First-principles data

| Crystal | Symmetry | System | Theory | Remark | Result |
|---|---|---|---|---|---|
| orthorhombic LaBO3 (001) | - | top layer O, then La | r²SCAN | - | Δz of surface O (positive away from the slab center) 0.06 Å |
| C12H6Br4O4S | C2/c | - | r²SCAN+rVV10 shifted to the HSE06 gap | - | direct-transition absorption onset at α = 1 × 10⁴ cm⁻¹ 4.19 eV; calculated absorption threshold measured from the band-gap energy 0.14 eV; direct-transition absorption onset at α = 10 × 10⁴ cm⁻¹ 4.25 eV; α_dir(589 nm) 0.00 per μm; ideal solar cell efficiency for a 0.5 μm thick absorber with direct absorption only 0.0 % |
| LaMgNiFeO6 | Pc | - | r²SCAN+U | - | D(EF) 0.016 per eV per atom |
| R-3m KNdTe2(10-14) on Fd-3m Si(110) | - | - | r²SCAN+rVV10 with HSE06 band edges | 4f levels left out | band offset VBM(KNdTe2) − VBM(Si) -0.0503 eV; band offset CBM(KNdTe2) − CBM(Si) 0.423 eV |